Calculated properties

When AgCu2NbSe4 (space group P-42m) is calculated with r²SCAN + spin-orbit coupling, the intrinsic electron or hole concentration at 900 K is 3.1e+16 cm^-3.
We ran r²SCAN + spin-orbit coupling on InSbS4 (space group P2/m) (remark: The undoped crystal's own electrons and holes change the coefficient by 10 μV/K or more up to 10¹⁸ per cm³ at 600 K and up to 10¹⁹ at 900 K, and the second set's often at heavier doping and lower temperature too. Those values, of which some even have their sign reversed, hang on the gap, and on giving electrons and holes the same relaxation time. r2SCAN usually makes a gap too narrow. HSE06 gives these bands a gap of 1.13 eV) and found that its intrinsic electron or hole concentration at 300 K is 4e+14 cm^-3, its intrinsic electron or hole concentration at 600 K is 3.5e+17 cm^-3 and its intrinsic electron or hole concentration at 900 K is 5e+18 cm^-3.
We ran r²SCAN + spin-orbit coupling on B36 C1 Mg3 Si9 (space group R3m) (remark: The undoped crystal's own electrons and holes change the coefficient by 10 μV/K or more up to 10¹⁸ per cm³ at 900 K, and the second set's often at heavier doping and lower temperature too. Those values hang on the gap, and on giving electrons and holes the same relaxation time. r2SCAN usually makes a gap too narrow. HSE06 gives these bands a gap of 1.64 eV) and found that its intrinsic electron or hole concentration at 600 K is 1.1e+15 cm^-3 and its intrinsic electron or hole concentration at 900 K is 1.1e+17 cm^-3.
We ran HSE06 + spin-orbit coupling on S3 Tl2 Zr1 (space group P21/m) and found that its intrinsic electron or hole concentration at 900 K is 2.7e+16 cm^-3.
We ran HSE06 + spin-orbit coupling on Ba3ScTe5 (space group P63/mcm) and found that its intrinsic electron or hole concentration at 300 K is 1.6e+21 cm^-3, its intrinsic electron or hole concentration at 600 K is 1.6e+21 cm^-3 and its intrinsic electron or hole concentration at 900 K is 1.6e+21 cm^-3.
When Bi1 Cu1 Sr1 (space group P63/mmc) is calculated with r²SCAN + spin-orbit coupling (remark: The undoped crystal's own electrons and holes change the coefficient by 10 μV/K or more up to 10¹⁹ per cm³ at 300 K, up to 10²⁰ at 600 K and up to 10²⁰ at 900 K, and the second set's often at heavier doping and lower temperature too. Those values, of which some even have their sign reversed, hang on the overlap, and on giving electrons and holes the same relaxation time. r2SCAN can close a real gap), the intrinsic electron or hole concentration at 300 K is 2.8e+19 cm^-3, the intrinsic electron or hole concentration at 600 K is 5.7e+19 cm^-3 and the intrinsic electron or hole concentration at 900 K is 9.7e+19 cm^-3.
When As4 Hf1 Pd4 Ti1 Zr1 (space group Pm) is calculated with r²SCAN + spin-orbit coupling (remark: The undoped crystal's own electrons and holes change the coefficient by 10 μV/K or more up to 10²⁰ per cm³ at 300 K, up to 10²¹ at 600 K and up to 10²¹ at 900 K, and the second set's often at heavier doping and lower temperature too. Those values hang on the overlap, and on giving electrons and holes the same relaxation time. r2SCAN can close a real gap. HSE06 gives these bands no gap), the intrinsic electron or hole concentration at 300 K is 1.6e+20 cm^-3, the intrinsic electron or hole concentration at 600 K is 2.6e+20 cm^-3 and the intrinsic electron or hole concentration at 900 K is 4.4e+20 cm^-3.
When Sb2 Sn1 Te4 (space group R-3m) is calculated with r²SCAN + spin-orbit coupling (remark: The undoped crystal's own electrons and holes change the coefficient by 10 μV/K or more up to 10¹⁸ per cm³ at 300 K, up to 10¹⁹ at 600 K and up to 10²⁰ at 900 K, and the second set's often at heavier doping and lower temperature too. Those values hang on the gap, and on giving electrons and holes the same relaxation time. r2SCAN usually makes a gap too narrow. HSE06 gives these bands a gap of 0.12 eV), the intrinsic electron or hole concentration at 600 K is 5.5e+18 cm^-3 and the intrinsic electron or hole concentration at 900 K is 2.3e+19 cm^-3.